Calculations on tetragonal Bi$_{2}$RhSr (P4/nmm) with r²SCAN+rVV10 yield a mean Bader basin volume (Sr) of 19.5 Å³, a mean Bader basin volume (Rh) of 21.9 Å³ and a mean Bader basin volume (Bi) of 34.6 Å³.
With r²SCAN+rVV10, we obtain for triclinic C$_{14}$H$_{13}$NO$_{4}$S (P-1) a mean Bader basin volume (C) of 10.3 Å³, a mean Bader basin volume (H) of 6.0 Å³, a mean Bader basin volume (O) of 17.3 Å³, a mean Bader basin volume (N) of 13.7 Å³ and a mean Bader basin volume (S) of 5.8 Å³.
With DFT (r2SCAN), we obtain for monoclinic Ga$_{4}$SiO$_{8}$ (C2/m) a mean Bader basin volume (Ga) of 7.7 Å³, a mean Bader basin volume (Si) of 2.8 Å³ and a mean Bader basin volume (O) of 12.8 Å³.
Calculations on monoclinic MnNiIO$_{6}$ (C2/c) with r²SCAN+U yield a mean Bader basin volume (Ni) of 8.2 Å³, a mean Bader basin volume (Mn) of 8.6 Å³, a mean Bader basin volume (I) of 8.4 Å³ and a mean Bader basin volume (O) of 11.9 Å³.
With DFT (r2SCAN), we obtain for monoclinic VCeKO$_{5}$ (C2/c) a mean Bader basin volume (K) of 19.9 Å³, a mean Bader basin volume (Ce) of 16.2 Å³, a mean Bader basin volume (V) of 7.7 Å³ and a mean Bader basin volume (O) of 17.9 Å³.
Calculations on monoclinic WBi$_{3}$O$_{7}$ (C2) with r²SCAN+U yield a mean Bader basin volume (Bi) of 18.4 Å³, a mean Bader basin volume (W) of 10.1 Å³ and a mean Bader basin volume (O) of 14.0 Å³.
With DFT (r2SCAN), we obtain for hexagonal Al$_{3}$Pt$_{2}$RhZr$_{3}$ (P-62m) a mean Bader basin volume (Zr) of 13.8 Å³, a mean Bader basin volume (Rh) of 30.3 Å³, a mean Bader basin volume (Pt) of 29.8 Å³ and a mean Bader basin volume (Al) of 9.0 Å³.
With DFT (r2SCAN), we obtain for Mg$_{2}$Tm Laves phase a mean Bader basin volume (Tm) of 25.3 Å³ and a mean Bader basin volume (Mg) of 19.3 Å³.
With DFT (r2SCAN), we obtain for cubic PtNiMg$_{2}$ (Fm-3m) a mean Bader basin volume (Mg) of 5.2 Å³, a mean Bader basin volume (Ni) of 18.3 Å³ and a mean Bader basin volume (Pt) of 30.1 Å³.
With DFT (r2SCAN), we obtain for trigonal Ga$_{2}$V$_{3}$NbC$_{2}$ (P3m1) a mean Bader basin volume (Nb) of 13.3 Å³, a mean Bader basin volume (V) of 9.5 Å³, a mean Bader basin volume (Ga) of 18.3 Å³ and a mean Bader basin volume (C) of 10.7 Å³.
Calculations on monoclinic PCl$_{5}$ (C2/m) with r²SCAN+rVV10 yield a mean Bader basin volume (P) of 6.4 Å³ and a mean Bader basin volume (Cl) of 28.4 Å³.
With r²SCAN+rVV10, we obtain for Ba2BiTe4 (C2/m) a mean Bader basin volume (Ba) of 28.9 Å³, a mean Bader basin volume (Bi) of 27.1 Å³ and a mean Bader basin volume (Te) of 43.6 Å³.
With DFT (r2SCAN), we obtain for orthorhombic Al$_{3}$NiSr (Pnma) a mean Bader basin volume (Sr) of 19.1 Å³, a mean Bader basin volume (Ni) of 28.0 Å³ and a mean Bader basin volume (Al) of 16.0 Å³.
Calculations on rhombohedral MnNi$_{3}$Se$_{8}$ (R-3m) with r²SCAN+rVV10 yield a mean Bader basin volume (Ni) of 10.2 Å³, a mean Bader basin volume (Mn) of 9.9 Å³ and a mean Bader basin volume (Se) of 24.6 Å³.
Calculations on hexagonal HfYB$_{4}$ (P6/mmm) with DFT (r2SCAN) yield a mean Bader basin volume (Y) of 13.5 Å³, a mean Bader basin volume (Hf) of 11.4 Å³ and a mean Bader basin volume (B) of 10.1 Å³.
With DFT (r2SCAN), we obtain for HfNiAl2 (P4/mmm) a mean Bader basin volume (Hf) of 17.4 Å³, a mean Bader basin volume (Ni) of 19.5 Å³ and a mean Bader basin volume (Al) of 11.6 Å³.
Calculations on monoclinic ThSrRb$_{2}$S$_{4}$ (P2/m) with r²SCAN+rVV10 yield a mean Bader basin volume (Rb) of 28.6 Å³, a mean Bader basin volume (Sr) of 18.9 Å³, a mean Bader basin volume (Th) of 21.4 Å³ and a mean Bader basin volume (S) of 35.8 Å³.
With DFT (r2SCAN), we obtain for rhombohedral BiAu$_{8}$Ca$_{3}$ (R3m) a mean Bader basin volume (Ca) of 14.0 Å³, a mean Bader basin volume (Au) of 23.2 Å³ and a mean Bader basin volume (Bi) of 28.6 Å³.
With DFT (r2SCAN), we obtain for rhombohedral Al$_{2}$PdMgSc$_{4}$ (R-3m) a mean Bader basin volume (Sc) of 12.9 Å³, a mean Bader basin volume (Mg) of 8.2 Å³, a mean Bader basin volume (Pd) of 28.7 Å³ and a mean Bader basin volume (Al) of 35.1 Å³.
Calculations on monoclinic V$_{2}$Sc$_{2}$O$_{7}$ (C2/m) with r²SCAN+U yield a mean Bader basin volume (Sc) of 8.8 Å³, a mean Bader basin volume (V) of 7.7 Å³ and a mean Bader basin volume (O) of 15.3 Å³.
With r²SCAN+U+rVV10, we obtain for orthorhombic MnCuTl$_{2}$Br$_{5}$ (Cmc2$_{1}$) a mean Bader basin volume (Tl) of 29.9 Å³, a mean Bader basin volume (Cu) of 15.5 Å³, a mean Bader basin volume (Mn) of 12.6 Å³ and a mean Bader basin volume (Br) of 33.5 Å³.
Calculations on elpasolite FeKRb$_{2}$F$_{6}$ with r²SCAN+U yield a mean Bader basin volume (Rb) of 26.8 Å³, a mean Bader basin volume (K) of 17.3 Å³, a mean Bader basin volume (Fe) of 7.1 Å³ and a mean Bader basin volume (F) of 16.1 Å³.
With DFT (r2SCAN), we obtain for rhombohedral ZrHf$_{4}$Sc$_{3}$N$_{8}$ (R-3m) a mean Bader basin volume (Sc) of 8.9 Å³, a mean Bader basin volume (Hf) of 10.9 Å³, a mean Bader basin volume (Zr) of 11.5 Å³ and a mean Bader basin volume (N) of 12.9 Å³.
With DFT (r2SCAN), we obtain for tetragonal Pt$_{6}$VTa (P4/mmm) a mean Bader basin volume (Ta) of 11.6 Å³, a mean Bader basin volume (V) of 9.6 Å³ and a mean Bader basin volume (Pt) of 16.9 Å³.